Computed values

* troilite (FeS) (P-62c): r2SCAN meta-GGA minimum iron–sulfur bond distance d_min 2.33 Å
* Cu6OF11 (P1): r2SCAN meta-GGA minimum copper–oxygen bond distance d_min 1.82 Å, minimum copper–fluorine bond distance d_min 1.90 Å
* VHfAt6 (P-31m): r2SCAN+rVV10 minimum vanadium–astatine bond distance d_min 2.92 Å, minimum hafnium–astatine bond distance d_min 2.94 Å
* Ni2Y (P6/mmm): r2SCAN meta-GGA shortest Ni–Ni distance 2.27 Å, minimum yttrium–nickel bond distance d_min 2.97 Å
* ZnNiSc (Pnma): r2SCAN meta-GGA minimum nickel–zinc bond distance d_min 2.48 Å, minimum scandium–nickel bond distance d_min 2.68 Å
* Ni2Mg2Ge (Immm): r2SCAN meta-GGA minimum nickel–germanium bond distance d_min 2.31 Å, minimum magnesium–nickel bond distance d_min 2.73 Å
* AgTe (C2/m): r2SCAN+rVV10 minimum silver–tellurium bond distance d_min 2.80 Å
* NaRbTeBr6 (P312): r2SCAN+rVV10 minimum tellurium–bromine bond distance d_min 2.72 Å, minimum sodium–bromine bond distance d_min 2.91 Å, minimum rubidium–bromine bond distance d_min 3.37 Å
* In2MgF4 (I4/mmm): r2SCAN meta-GGA minimum magnesium–fluorine bond distance d_min 1.97 Å, minimum indium–fluorine bond distance d_min 2.79 Å
* ZnMoF5 (C2/c): r2SCAN+U minimum zinc–fluorine bond distance d_min 1.91 Å, minimum molybdenum–fluorine bond distance d_min 2.05 Å
* NbCoSr3O7 (I4_1cd): r2SCAN+U minimum cobalt–oxygen bond distance d_min 1.86 Å, minimum niobium–oxygen bond distance d_min 1.89 Å, minimum strontium–oxygen bond distance d_min 2.34 Å
* CrPb2Cl6 (P2_1/c): r2SCAN+U+rVV10 minimum chromium–chlorine bond distance d_min 2.41 Å, minimum lead–chlorine bond distance d_min 2.81 Å